Within r2SCAN, the (1 0 0) face of RhSn [P213, cubic] (remark: on (100), O next to Sn, H to Rh) is found to have a barrier to splitting gaseous H2O in r2SCAN of 0.58 eV, a barrier to splitting adsorbed H2O in r2SCAN of 0.91 eV, a transition-state energy for splitting H2O in r2SCAN of 0.58 eV and an energy of H2O's fragments side by side in r2SCAN of 0.09 eV.